Calculated properties

## Sr2NiPtIn4 (Amm2)
r²SCAN results
reflectivity (450 nm): 53 %
reflectivity (550 nm): 51 %
reflectivity (633 nm): 50 %
reflectivity (650 nm): 50 %

## Ge2Si3 (P63/mmc)
r²SCAN results
enthalpy of formation: 0.5 eV per atom

## Y2Ag2USe6 (P-1)
r2SCAN+rVV10 shifted to the HSE06 gap results
calculated E_onset − Eg: 0.21 eV
direct absorption onset at α = 10 μm⁻¹: 3.45 eV
direct optical absorption coefficient α at λ = 589 nm: 0.00 per μm
ideal PCE at 0.5 μm absorber thickness (direct transitions only): 13.2 %

## Al2AmCmO6 (Imm2)
r²SCAN results
principal EFG component Vzz at the Al site: 0.25 ×10²¹ V/m²
EFG asymmetry parameter η at the Al site: 0.90
magnitude of e²qQ/h at the Al site: 0.878 MHz
frequency of the uppermost Al NQR line: 0.236 MHz

## Sr2GeO4 (Pna21), Al on Ge's site, site 4a at 0.24 0.72 0.49
r2SCAN with HSE06 band edges results
charge-state transition level (+1/0) referenced to the VBM: 0.20 eV
charge-state transition level (+1/0) under the CBM: 5.27 eV
charge-state transition level (0/-1) referenced to the VBM: 1.44 eV
charge-state transition level (0/-1) under the CBM: 4.03 eV

## non-crystalline zirconium-oxygen (33.3 at.% Zr and 66.7 at.% O), B replacing Zr, site-averaged
r²SCAN results
remark: the same calculation in HSE06 failed its lab check; a learned potential made the glass
charge-state transition level (0/-1) referenced to the VBM: 0.48 eV

## La2Cu2Zn3 (C2/m)
r²SCAN results
real part of the relative permittivity at 633 nm: -9.4
ε2 at 633 nm: 22

## Ta2Nb5 (R-3m), (0001) face, 6.6 Å thick
LDA results
N(E) within ~0.2 eV of EF: 1.064 states/eV per atom